At the PET-OMAD-S+D3(BJ) (machine-learned potential) level, ScBrCl<sub>2</sub> (space group #1) shows a cell volume V (8 atoms) of 203.0 Å³.
At the PBEsol level, Mo<sub>2</sub>RhCo (space group #47) shows a unit cell volume of 53.70 Å³, a number of atoms in the cell of 4 and a volume per atom of 13.42 Å³.
At the r2SCAN level, cubic perovskite CsSrCl<sub>3</sub> shows a cell volume V of 182.2 Å³, a number of formula units Z of 1 and a volume per atom of 36.45 Å³.
At the MACE-MPA-0 (machine-learned potential) level, BaSnTi<sub>2</sub>O<sub>6</sub> (space group #123) shows a volume of the unit cell of 127.5 Å³ and a number of atoms in the cell of 10.